DFT-PBE run on GaMgTm (#189) finished: E_form = -0.47 eV/atom
PET-OMat-S (machine-learned potential) run on Si2WZr (#187) finished: E_form = -0.21 eV/atom
r²SCAN+U run on IMnNaO6 (#149) finished: E_form = -1.23 eV/atom
DFT-r2SCAN run on Cs2Se2Te (#71) finished: E_form = -0.99 eV/atom
DFT-r2SCAN run on Sr2Cu2CoO2S2 (I4/mmm) finished: E_form = -1.55 eV/atom
r²SCAN+rVV10 run on BrCa2FeO3 (#107) finished: E_form = -2.47 eV/atom
DFT-r2SCAN run on O16Rb4Si4Ti3 (#160) finished: E_form = -2.93 eV/atom
DFT-r2SCAN run on ClLa2Te3 (#14) finished: E_form = -1.97 eV/atom